First-principles data

Ba4SrS5 (barium strontium sulfide) (Immm, #71); r2SCAN+rVV10; first-order pressure coefficient of the electronic gap: -34.0 meV/GPa; theoretical change in band gap per unit volumetric strain: 1.62 eV; theoretical slope of the minimum direct gap vs. ln(V/V0): 1.77 eV; bulk modulus (K): 47.7 GPa
Rh2Te2BrCl (Cm, #8); r2SCAN+rVV10; E_above_hull: 3 meV atom⁻¹; cohesive energy Ec: 3.86 eV/atom; density: 6.59 g/cm^3; formation energy with SOC: -0.611 eV/atom
Na2CuAlP2 (sodium copper aluminum phosphide) (Ibam, #72); r2SCAN; hole eff. mass (c direction): 0.32 m0; hole effective mass along the a axis: 0.46 m0; hole effective mass along b: 4.8 m0
CoGe2F6 (P-1, #2); PBEsol+DMFT; largest persistent d-electron local moment in the paramagnet: 2.928 μ_B; maximum instantaneous local moment of a d shell: 2.940 μ_B
SrCu2Ge (R-3m); LDA (remark: doubtful: it includes the strain energy of another functional's geometry); heat of formation: -0.3 eV/atom
Te4O9(0001)/InSb(111)A; r2SCAN+rVV10; W_sep: 0.73 J m⁻²; shortest distance across the interface: 2.00 Å
ZnMnS2 (P3m1), (11-20) surface, ending in ZnMnS2 over ZnMnS2, from the bulk band edges; r2SCAN; conduction band minimum below the vacuum level: 3.6 eV
TiSnO4 (titanium tin oxide) (I41md, #109), Sn vacancy; r2SCAN with HSE06 band edges (remark: further charges may be stable); number of unpaired electrons (q = +1): 1; number of unpaired electrons (q = -4): 0.00
Fe8Ge (I4/mmm); r2SCAN; mean Fe Bader volume: 11.8 Å3; mean Ge Bader volume: 14.6 Å3
Rb2Ni3Te4 (rubidium nickel telluride) (Fmmm, #69); r2SCAN+rVV10; E_above_hull: 33 meV atom⁻¹; cohesive energy Ec: 3.45 eV/atom; density: 5.56 g/cm^3; formation energy with SOC: -0.512 eV/atom
MgMo2O4 (magnesium molybdenum oxide) (Fd-3m, #227), u: 4.0, double counting: following, bands: pbesol, kelvin: 600; PBEsol+DMFT at 600 K with U = 4 eV; spectral weight on magnetic ions normalised to the total at the poorer edge of the DMFT energy gap, assigned 0 if there is no gap or a broad band sets it: 84 %
intermetallic IrCo4Ni3 (C2/m, #12); SevenNet-l3i5 (machine-learned potential); atomic volume: 11 A^3/atom